Calculated properties

KYGeS4 [P21], (001) surface / RPBE (remark: relaxed again to a volume 10% larger than its try's) / C adsorption energy (RPBE) 4.74 eV
hexagonal Tb<sub>3</sub>Au<sub>2</sub>In<sub>3</sub>(11-21) slab [P-62m] / RPBE / C adsorption energy (RPBE) 2.55 eV